When Y2O3 (Ia-3) is measured, the band gap is 5.6 eV (approximate). HSEsol gives A-type Y<sub>2</sub>O<sub>3</sub> a calculated bandgap of 5.7 eV.

hybrid DFT (HSE06) predicts that orthorhombic TaBiOF<sub>6</sub> in Pnma has a calculated bandgap of 6.0 eV.